Simulation summary

Task: estimate the r2SCAN result for dilute-limit Bi incorporation in MAX-phase Ta2GaC (remark: it replaces Ga).
Answer: dissolution energy at saturation 1.99 eV and solute misfit volume 9.0 Å³ per solute atom

Q: What does r2SCAN give for a dilute Sn solute in C15 LaNi2 [Fd-3m] (remark: it replaces La)?
A: The dissolution energy at saturation is 1.49 eV, the solute misfit volume is -8.1 Å³ per solute atom and the strongest solute–vacancy binding energy among neighboring sites is 0.60 eV.

Q: What does r2SCAN give for dilute-limit S incorporation in NiAs-type rhodium monotelluride (remark: it replaces Te)?
A: The dissolution energy at saturation is 0.97 eV and the solute misfit volume is -6.9 Å³ per solute atom.

Task: estimate the r2SCAN result for dilute-limit Si incorporation in C14 TaFe2 (remark: it replaces Fe).
Answer: dissolution energy at saturation 0.12 eV and solute misfit volume -2.3 Å³ per solute atom

Task: estimate the r2SCAN result for dilute-limit Mo incorporation in NiAs-type platinum monobismuthide [P6_3/mmc, No. 194] (remark: it replaces Bi).
Answer: dissolution energy at saturation 2.22 eV, solute misfit volume -9.0 Å³ per solute atom and impurity magnetic moment 1.4 Bohr magnetons

Task: estimate the r2SCAN result for dilute-limit Sc incorporation in orthorhombic perovskite SRO (remark: it replaces Ru).
Answer: dissolution energy at saturation -0.05 eV and solute misfit volume 4.7 Å³ per solute atom

Task: estimate the r2SCAN result for dilute-limit Bi incorporation in NbRuP [Pnma, No. 62] (remark: it replaces P).
Answer: dissolution energy at saturation 2.79 eV and solute misfit volume 15.1 Å³ per solute atom

Q: What does r2SCAN give for dilute-limit Ag incorporation in CrSi2-type tantalum digermanide (remark: it replaces Ge)?
A: The dissolution energy at saturation is 0.90 eV and the solute misfit volume is 3.6 Å³ per solute atom.

Q: What does r2SCAN give for dilute-limit Cu incorporation in B1 zirconium carbide (remark: it replaces C)?
A: The dissolution energy at saturation is 1.94 eV, the solute misfit volume is 9.8 Å³ per solute atom and the strongest solute–vacancy binding energy among neighboring sites is 0.02 eV.